compound; symmetry; functional; result
SrAg4; I4/mmm; SevenNet-l3i5 (machine-learned potential); unit cell volume (Z = 2) 232.9 Å³
Cd2Zn2SeSTe2; P3m1, trigonal; PET-OMat-S (machine-learned potential); "unit cell volume 230.1 Å³; number of formula units Z 1"
CaNb2O6; Pbcn; BLYP; "unit cell volume 484.6 Å³; number of formula units Z 4"
HfZr3N4; Pm-3m, cubic; r²SCAN; unit cell volume (8 atoms) 95.52 Å³